Computed values

[r²SCAN+rVV10] tolbachite (Cl₂Cu), at T = 300 K: median velocity of phonons carrying heat along the worst-conducting direction = 1.1 km/s, τ_median of heat carriers along the axis of smallest κ = 13 ps
[HSE06+D3] InPS₂Se₂ [P2₁]: total magnetic moment per atom = 0.0 μB per atom
[r²SCAN+rVV10] Cl₆TcTl₂ [Fm3̄m]: magnetic ordering temperature in the mean-field approximation = 27 K, asymptotic Curie temperature = -82 K, total magnon bandwidth W_mag = 9.4 meV, fastest spin-wave speed = 7.0 km/s
[r²SCAN+rVV10] AuGdS₂ [R3̄m]: first-neighbor distance r(Au–S) = 2.28 Å, first-neighbor distance r(Gd–S) = 2.76 Å
[r2SCAN] Rb3Er(PO4)2 [P-3m1]: O 2p orbital occupancy per atom = 5.1, occupied O 2p band centre relative to the VBM = -2.38 eV
[PBEsol] InAl2NP2 [Cm]: lowest zone-centre optic mode frequency (negative when imaginary) = 89.42 cm^-1
[r2SCAN] Ca₂O₈Sn₃ [C2/m]: bulk modulus B0 = 122 GPa
[r2SCAN] O₄PdS [C2/c]: modulus of rigidity (G) = 12.5 GPa, elastic modulus = 32.4 GPa, Poisson ratio = 0.29, calculated density = 3.94 g cm⁻³, K = 18.2 GPa, elastic anisotropy (universal index) = 25
[PBEsol+DMFT at 600 K with a fixed double counting, paramagnetic] AlFe₄Sn [F4̄3m], double counting: fixed, bands: pbesol, kelvin: 600: DMFT-calculated electronic gap of the paramagnet = 0.0 eV, DFT+DMFT mass enhancement factor = 4.56, Sommerfeld constant per formula unit calculated within DMFT = 170.3 mJ/(mol K²), largest long-time local moment (z component, paramagnetic DMFT) = 1.73 μB, max. local √⟨m_z²⟩ (DMFT) = 2.32 μB
[r²SCAN+U+rVV10] Br₃Ti [P1̄]: energy per unit area required to peel a layer from the bulk = 12.5 meV/Å², exfoliation energy E_exf = 58 meV atom⁻¹, ionization potential (IP) of the isolated layer = 6.44 eV, χ (monolayer) = 4.78 eV
[r²SCAN+rVV10] Al₂InSb₃ [Cc]: distance to the convex hull = 2 meV atom⁻¹, cohesive energy = 3.31 eV/atom, calculated density = 4.80 g cm⁻³, heat of formation with spin-orbit effects included = -0.224 eV/atom
[r²SCAN+rVV10] glassy silicon calcium oxide (Si₀.₅₆Ca₀.₄₄O₁.₅₆) (remark: a learned potential made the glass; this method failed its lab check; its conductivities tend to be low): thermal conductivity at 100 K from Allen-Feldman theory = 0.433 W/(m K), thermal conductivity at 150 K from Allen-Feldman theory = 0.578 W/(m K), thermal conductivity at 200 K from Allen-Feldman theory = 0.670 W/(m K), thermal conductivity at 250 K from Allen-Feldman theory = 0.732 W/(m K), thermal conductivity at 400 K from Allen-Feldman theory = 0.836 W/(m K), thermal conductivity at 500 K from Allen-Feldman theory = 0.873 W/(m K)
[r²SCAN+rVV10 with HSE06 band edges] Fm-3m K2PdCl6(111) on Fd-3m Ge(111): valence band offset Ev(K₂PdCl₆) − Ev(Ge) = -1.30 eV, conduction band offset Ec(K₂PdCl₆) − Ec(Ge) = 0.168 eV
[r²SCAN+rVV10] C12H18BaN8O10 [C2]: upper limit of the phonon spectrum = 3499 cm^-1, highest zone-centre LO frequency = 3499 cm^-1, DOS-weighted average phonon frequency ωav = 1074 cm^-1, ΘD from the first moment of the phonon DOS = 2060 K, widest gap in the phonon density of states = 951 cm^-1, E_ZPE = 199.7 meV atom⁻¹
[r2SCAN] GeO₂ [C2]: Ge 4s orbital occupancy per atom = 0.5, occupied Ge 4s band centre relative to the VBM = -7.13 eV, Ge 4p orbital occupancy per atom = 0.9, occupied Ge 4p band centre relative to the VBM = -3.63 eV, O 2p orbital occupancy per atom = 5.0, occupied O 2p band centre relative to the VBM = -1.82 eV
[r²SCAN with HSE06 band edges] Cd3BeS4 [I-42m], Cl on S's site, in the growth that favours it most: formation energy at the VBM for charge state +1 = -1.36 eV, formation energy at the VBM for charge state 0 = 1.31 eV, formation energy at the VBM for charge state -1 = 4.16 eV
[SG4] NaLi2As [R3m] (remark: without LO-TO splitting): highest-frequency Γ mode without LO–TO splitting = 443 cm^-1
[r2SCAN] BiIn₉Mg₂ [P4/mmm]: mean Bader charge on magnesium atoms = 1.42 e, mean Bader charge on indium atoms = -0.29 e, mean Bader charge on bismuth atoms = -0.21 e
[r²SCAN+rVV10] Ga₂Te [P3̄m1]: mean atomic volume = 24 Å³ per atom
[PBEsol+SOC] HfN₄Ti₃ [Pm3̄m]: density of electronic states g(E) within roughly 0.2 eV on either side of the Fermi level = 0.435 states/eV per atom
[r2SCAN] Pt₅Ru(101) [P4/mmm], d_slab = 8.0 Å: surface energy γ = 2.1 J m⁻²
[r²SCAN+rVV10] HgLiRbTe₂ [I4̄m2]: distance to the convex hull = 0.0 meV atom⁻¹, cohesive energy = 2.52 eV/atom, calculated density = 5.77 g cm⁻³, heat of formation with spin-orbit effects included = -0.888 eV/atom
[HSE06 fit to orders] Ba₃Mn₂O₈ [R3̄m], transition: Néel: Néel temperature in the mean-field approximation from a fit to HSE06 energies of magnetic configurations = 5 K, Weiss temperature θ from exchange constants fitted to HSE06 spin-configuration energies = -10 K
[r²SCAN+rVV10] Bi₂Se₆Sr₃ [R3̄m]: distance to the convex hull = 32 meV atom⁻¹, cohesive energy = 3.94 eV/atom, calculated density = 5.85 g cm⁻³, heat of formation with spin-orbit effects included = -1.425 eV/atom
[r2SCAN] NaEr(PO4)F [C2/m]: phonon frequency ω of the mode with the highest Raman intensity = 1005 cm^-1, percentage share of the strongest Raman line in the spectrum's area = 30, absolute Raman scattering efficiency of the strongest line = 43 ×10⁻⁹ per cm per sr, sum of the scattering efficiencies of all Raman lines = 140 ×10⁻⁹ per cm per sr, mean ε∞ = 2.77
[r²SCAN with HSE06 band edges] ZnGa2SiAs4 [I-42m], Cr on Zn's site, in the growth that favours it most: formation energy at the VBM for charge state +2 = 1.14 eV, formation energy at the VBM for charge state +1 = 0.70 eV, formation energy at the VBM for charge state 0 = 1.05 eV, formation energy at the VBM for charge state -1 = 2.13 eV, formation energy at the VBM for charge state -2 = 4.75 eV
[HSE06] FSSr [C2/m]: computed energy band gap = 3.9 eV
[r²SCAN+rVV10] SrCaTbBiO6 [P21], (001) surface, against: InP (remark: from the mean of two faces 0.5 eV apart; about 0.7 eV more on a face of like energy; 4f levels left out): surface ionization potential (semilocal DFT) = 5.75 eV, semilocal electron affinity χ = E_vac − EC = 2.99 eV
[HSE06] amorphous HfSiO4, O vacancy, mean over sites (remark: this method missed its lab check; a learned potential made the glass): Et − EV, vertical transition -1 → 0 = 3.66 eV, vertical CTL (-1 → 0) depth from the CBM = 2.28 eV, Et − EV, vertical transition -2 → -1 = 3.61 eV, vertical CTL (-2 → -1) depth from the CBM = 2.34 eV
[r2SCAN] CoFePt(112̄0) [P6̄m2], d_slab = 6.1 Å: mean nearest-neighbor separation = 2.445 Å, distance between the top and bottom atomic planes of the slab = 4.183 Å, minimum interatomic distance = 2.343 Å
[r2SCAN] Mg₃Pd₂Zn [P4/mmm]: magnitude of CQ(Zn) = 0.841 MHz, position of the highest-frequency peak in the zinc NQR spectrum = 0.252 MHz
[HSE06] Al₂InPSb₂ [Cm]: computed lowest direct band-gap energy E_dir = 1.209 eV